{"compound": "tetragonal TaAs (001) deposited on cubic SrTiO3 (100)", "method": "r2SCAN+rVV10 with HSE06 band edges", "remark": "this method failed a lab check: a barrier's change between two metals on one substrate", "Schottky barrier to the conduction band [eV]": 0.296, "Schottky barrier to the valence band [eV]": 3.04}